First-principles data

Within DFT-r2SCAN, monoclinic intermetallic Ti4Ni3Zn2 [C2/m, #12] is found to have a magnetic moment per formula unit of 2.81 μB.

Within DFT-HSE06, Ni3CuPt2 [C2/m] is found to have a magnetic moment of 3.56 μB per formula unit.